First-principles data

Calculations on tetragonal Ag3 Sc1 Y2 [P4/mmm] with r2SCAN yield a DOS at the Fermi level of 0.60 per eV per atom. With r²SCAN+rVV10, we obtain for the cubic CaS (100)/tetragonal CuInSe2 (110) interface an interfacial work of separation of 0.569 J/m^2, a minimum distance across the interface d_min of 2.33 Å and an interface dipole barrier of -1.45 eV. Calculations on Al on Ti's site in amorphous TiO2 (mean over sites) with r2SCAN (remark: the same calculation in HSE06 failed its lab check; a learned potential made the glass) yield an acceptor ionization energy (0/−) of 0.30 eV. With r²SCAN with HSE06 band edges, we obtain for Li replacing Sr (Li_{Sr}) in brownmillerite Sr2ScGaO5 (remark: further charges may be stable) a 300 K emission peak width (FWHM) for capture of a CBM electron by the 0 charge state of 0.67 eV. With PBEsol, we obtain for monoclinic F6 In2 Zr1 [C2/m] (remark: doubtful: it relaxed to a cell whose proportions differ from the given one's by over 8%; without LO-TO splitting) a highest phonon wavenumber at q = 0 (without LO–TO splitting) of 567 cm⁻¹. Calculations on BaYMg2Au4 [R-3m] with r2SCAN yield a principal component of the electric field gradient at the magnesium site of 2.40 ×10²¹ V/m², a η_Q(Mg) of 0.00, a size of the Mg NMR quadrupolar coupling C_Q of 11.6 MHz and a highest zero-field quadrupole resonance frequency of the Mg nuclei of 3.47 MHz. Calculations on tetragonal Ag1 Au4 Ba2 Sn3 [P-4m2] with r2SCAN yield a ρλ product along the least favorable axis of 42.8 ×10⁻¹⁶ Ω m². With HSE12, we obtain for a neutral missing Mn atom (V_{Mn}) in tetragonal C2 Mn1 Ru1 Y1 [I-4m2] (supercell of 25 atoms) a DOS within ~0.4 eV of E_F of 0.269 states/eV per atom, a spin polarization around the Fermi energy of 29.12 %, a cell spin magnetic moment of 6.969 Bohr magnetons and a maximum spin magnetic moment on a single atom of 2.491 Bohr magnetons. Calculations on cadmoselite (cadmium selenide) with HSE06 yield a computed bandgap of 1.58 eV. In experiments on CdSe (P63mc), the band gap is 1.74 eV (α, 298 K). Calculations on monoclinic Ce1 Cr2 O8 Tl1 [C2/m] with r²SCAN+U yield a formation enthalpy of -2.12 eV atom⁻¹. Calculations on triclinic O14 Pu3 Rb2 Te2 [P-1] with r²SCAN+U yield a nearest-neighbour Pu–O distance of 1.77 Å, a nearest-neighbour Te–O distance of 1.86 Å and a nearest-neighbour Rb–O distance of 2.88 Å. With r2SCAN, we obtain for monoclinic Fe5 Pd2 Pt5 [C2/m] an occupation n_3d per Fe atom of 6.5, an occupied Fe 3d band center relative to the Fermi level of -3.47 eV, an occupation n_4d per Pd atom of 9.3, an occupied Pd 4d band center relative to the Fermi level of -2.90 eV, an occupation n_5d per Pt atom of 9.0 and an occupied Pt 5d band center relative to the Fermi level of -3.63 eV. Calculations on orthorhombic Ba1 Na1 O9 P3 [P212121] (T/K = 600) with r2SCAN yield a κ_L along b of 0.80 W/m·K and a phonon thermal conductivity parallel to c of 0.77 W/m·K. Calculations on cubic ordered Sr0.75Ca0.25O [P-43m] with PBEsol yield a bulk modulus K of 69 GPa. Calculations on rhombohedral Ag1 B2 Cl8 Rb1 [R-3] with r²SCAN + spin-orbit coupling yield a spin splitting of the valence band of 0.00 meV, a valence-band spin-splitting constant of 0.00 eV Å, a SOC-induced conduction-band spin splitting of 0.00 meV and a conduction-band spin-splitting coefficient α of 0.00 eV Å. With PET-OMat-S (machine-learned potential), we obtain for hexagonal As1 C2 Zr3 [P63/mmc] a softest optical mode frequency at q = 0 (negative if unstable) of 73.77 cm⁻¹.